First-principles data

DFT (r2SCAN) predicts that NdNiIn (P-62m) has a mean Bader basin volume (Nd) of 20.7 Å³, a mean Bader basin volume (Ni) of 19.7 Å³ and a mean Bader basin volume (In) of 23.8 Å³.
r²SCAN+rVV10 predicts that Pu4C2Br5 (C2/m) has a states at the Fermi level per eV per atom of its element (Pu 6d) of 0.057, a states at the Fermi level per eV per atom of its element (Pu 5f) of 1.08, a states at the Fermi level per eV per atom of its element (C 2p) of 0.027 and a states at the Fermi level per eV per atom of its element (Br 4p) of 0.020.
PET-OMat-S (machine-learned potential) predicts that Ga2Te2Se (I41md) has a highest zone-centre vibration of the computed cell of 264.0 cm⁻¹.
DFT (r2SCAN) gives SrCa2Au4 (Immm) a states at Fermi level with spin-orbit coupling of 0.41 per eV per atom.
r²SCAN+rVV10 shifted to the HSE06 gap gives PuMgCsS3 (Cmcm) an onset of direct absorption at 1 per μm of 3.33 eV, a theoretical onset above band gap of 0.19 eV, an onset of direct absorption at 10 per μm of 4.48 eV, a direct absorption at 589 nm of 0.00 per μm and an efficiency of an ideal solar cell 0.5 μm thick by direct absorption of 0.9 %.
r²SCAN+rVV10 gives ZrNiTe2 (Cmce) a reflectance (450 nm) of 36 %, a reflectance (550 nm) of 34 %, a reflectance (633 nm) of 38 % and a reflectance (650 nm) of 40 %.
DFT (r2SCAN) predicts that the (121) surface of Ag6BaO4 (Pnna) has a surface energy of 0.7 J/m².
DFT (r2SCAN) gives Sc6Ag5Au (Cmmm) a permittivity at 633 nm (ε1) of -2.3 and a permittivity at 633 nm (ε2) of 6.0.